Computed values

According to r2SCAN+rVV10, C6H4F2 (P21/c) has a Vzz(F) of 27.4 ×10²¹ V/m² and a quadrupole asymmetry parameter for fluorine of 0.17.
According to r2SCAN + SOC, C20H36N6NiS2 (P-1, no. 2) has a valence-band spin splitting Δv of 0.00 meV, a linear-in-k valence-band spin-splitting parameter of 0.00 eV Å, a conduction band spin-splitting energy of 0.00 meV and a conduction band spin splitting parameter αc of 0.00 eV Å.
According to DFT-r2SCAN, a (001)-oriented surface of Ba4Sn2O (P21/m, no. 11) (outermost layer Ba, subsurface Ba and SnO) has a surface energy γ of 0.6 J/m^2.
At the r2SCAN + SOC level, electrons in CaO2 (I4/mmm) shows a (S²σ/τ)_max at T = 300 K of 25 ×10¹⁰ W/(m K² s), a (S²σ/τ)_max at T = 600 K of 83 ×10¹⁰ W/(m K² s) and a (S²σ/τ)_max at T = 900 K of 140 ×10¹⁰ W/(m K² s).